Simulation summary

With r2SCAN+U, we obtain for rhombohedral MgO7ReV (R3) a formation enthalpy of -2.25 eV/atom.

With r2SCAN+U+rVV10, we obtain for ordered Ba$_{0.5}$Sr$_{0.5}$FeO$_{2}$ (I$\bar{4}$2m) a largest atomic magnetic moment of 3.39 Bohr magnetons, a magnetic polarization J of 0.00 T and an energy change from FM to the most stable non-FM ordering of -108 meV per magnetic atom.